According to DFT-HSE06, BaSrGe in F-43m, no. 216 (fixed BaSrSi cell) has a calculated smallest direct gap of 0.560 eV.